DFT results

CaLaAu10 [Pmmm] by r2SCAN -> colour CIELAB (L*) 79, colour CIELAB (a*) 9, colour CIELAB (b*) 8, colour CIELAB (C*) 12
half-Heusler YNiSb(110)/tetragonal CuInS2(110) interface by r2SCAN+rVV10 -> work of separation 1.42 J/m², shortest distance across 2.29 Å, interface dipole -1.25 eV
In2IrO6 [Pnnm], at T = 300 K by r2SCAN -> frequency below which heat is carried (50%) 50 cm-1, frequency below which heat is carried (90%) 134 cm-1
Y3ScCSb2 [Immm] by r2SCAN -> absorption of a small sphere in water (400 to 700 nm) 12 μm²/μm³, absorption of a small sphere in water (700 to 1350 nm) 10 μm²/μm³
VGaF6 [R-3] by HSE06 -> volume 12.8 Å³ per atom
amorphous In–Sb–Te–Se (8 at.% In, 7 at.% Sb, 61 at.% Te and 24 at.% Se) by r2SCAN with HSE06's shift (remark: a learned potential made the glass) -> refractive index at 1550 nm 4.435
CoGaCrO4 [P4122] by r2SCAN+U and HSE06 (remark: signs depend on the cell's orientation) -> piezoelectric strain coefficient (d14) 0.0 pC/N
ZrGe2 [Cmcm] by r2SCAN -> states at the Fermi level 0.26 per eV per atom
orthorhombic Zr3AlN(001)/orthorhombic Zn2SnO4(010) [spinel (110)] interface by r2SCAN+rVV10 (remark: this method failed a lab check: work of separation) -> work of separation 4.32 J/m²
BaAu2P4 [Fddd] by r2SCAN + SOC (remark: The undoped crystal's own electrons and holes change the coefficient by 10 μV/K or more up to 10¹⁸ per cm³ at 600 K and up to 10¹⁹ at 900 K, and the second set's often at heavier doping and lower temperature too. Those values hang on the gap, and on giving electrons and holes the same relaxation time. r2SCAN usually makes a gap too narrow. HSE06 gives these bands a gap of 0.74 eV) -> undoped conductivity over relaxation time (c, 300 K) 0.00011 ×10¹⁸ per Ω m s, undoped conductivity over relaxation time (c, 600 K) 0.031 ×10¹⁸ per Ω m s, undoped conductivity over relaxation time (c, 900 K) 0.23 ×10¹⁸ per Ω m s
LiPm2FeO6 [R-3] by r2SCAN+U -> nearest neighbours (Fe–O) 1.84 Å, nearest neighbours (Li–O) 2.01 Å, nearest neighbours (Pm–O) 2.35 Å
Ba10N5ClF4 [R-3m] by r2SCAN -> field gradient Vzz (Cl) 1.83 ×10²¹ V/m², field gradient's asymmetry (Cl) 0.00, quadrupole coupling size (Cl) 3.62 MHz, highest NQR line (Cl) 1.81 MHz
CdTiAl2 [P4/mmm] by PBEsol -> density of states within about 0.4 eV of the Fermi level 0.387 states/eV per atom, shear modulus (Hill average) 69.48 GPa, Young's modulus (Hill average) 171.1 GPa, elastic constant C11 193.8 GPa, elastic constant C12 71.04 GPa, elastic constant C13 59.20 GPa
LaIrP [I41md] by r2SCAN -> share of the positive part of the expansion at 300 K that modes with a negative Grüneisen parameter cancel, by r2SCAN 2 %, mean linear thermal expansion at 300 K in the full quasi-harmonic approximation by r2SCAN 8.9 10⁻⁶/K
SrCuSn [Imm2], Mössbauer hyperfine parameters of 119Sn by r2SCAN -> mean isomer shift against CaSnO3 or SnO2 1.90 mm/s
alpha-MoO3 [Pnma] by r2SCAN+D4 -> shear modulus 45 GPa, Young's modulus 106 GPa
Sr2Cu2S3 [C2/m], (310) face, Cu termination above Sr, from the bulk band edges by r2SCAN -> surface ionization energy 3.81 eV
HfSn2 [P6222] by r2SCAN -> energy of formation -0.26 eV per atom
La3AlO [Cmcm] by r2SCAN+rVV10 -> quadrupole coupling size (O) 0.235 MHz, highest NQR line (O) 0.065 MHz
KHg(CN)2I [Cmcm] by HSE06 -> electronic permittivity 3.27, refractive index 1.81, birefringence 0.133, reflectance below the gap 0.083, electronic polarisability 17.2 Å³ per formula unit
CsAgCdS2 [I-4m2] by mTASK -> mean electron mass 0.40 electron masses
ScAlTeO6 [P-31c], Al_Te by r2SCAN with HSE06 band edges (remark: further charges may be stable) -> transition level above valence band (-2/-3) 2.45 eV, transition level below conduction band (-2/-3) 2.84 eV
Sr2MgBiSb [Cmc21] by r2SCAN and r2SCAN+rVV10 (remark: signs depend on the cell's orientation) -> ions' part of the Pockels coefficient (r23) 0.89 pm/V, ions' part of the Pockels coefficient (r42) 0.32 pm/V, ions' part of the Pockels coefficient (r51) -0.09 pm/V, ions' part of the Pockels coefficient (r33) -1.24 pm/V, ions' part of the Pockels coefficient (r13) 0.44 pm/V
SnNb3S6 [P6322] by r2SCAN -> electron phonon coupling lambda 0.38, three lowest branches share of lambda 3 %, superconducting temperature 0.24 K, superconducting temperature anisotropic 0.26 K, superconducting temperature by McMillan's formula 0.28 K, superconducting temperature by Allen and Dynes formula 0.28 K
cubic Cs2PbCl6(100)/rhombohedral Ga2O3(01-12) interface by r2SCAN+rVV10 -> work of separation 0.28 J/m², shortest distance across 2.59 Å, interface dipole -1.53 eV
CsInBiH [P3m1] by PBEsol (remark: without LO-TO splitting) -> top optical phonon 1383 cm⁻¹
SrY2Si2S8 [Cc] by HSE06 -> theoretical band gap 3.84 eV
amorphous SiAlOx (Si:Al = 67:33) by r2SCAN with HSE06's shift (remark: a learned potential made the glass) -> theoretical Tauc gap 6.54 eV, refractive index at 633 nm 1.495
Sc2Mn2Ga2C [C2/m], pressure: 10 GPa by LDA -> theoretical band gap 0.00 eV
TiMoGe2Si2 [C2] by PBEsol -> density of states within about 0.2 eV of the Fermi level 0.445 states/eV per atom, shear modulus (Hill average) 110.1 GPa, Young's modulus (Hill average) 269.4 GPa, Drude plasma energy (mean over directions) 3.175 eV, resistivity times mean free path, ρλ (mean over directions) 18.65 10⁻¹⁶ Ω m², Poisson's ratio (Hill average) 0.223
CuSbOS [P4/nmm] by r2SCAN -> gap slope with pressure 37.3 meV/GPa, theoretical gap slope with log volume -3.58 eV, theoretical least direct gap slope with log volume -6.04 eV, hydrostatic bulk modulus 96.1 GPa
SbCl5 [P63/mmc] by r2SCAN+rVV10 -> energy of formation -0.88 eV per atom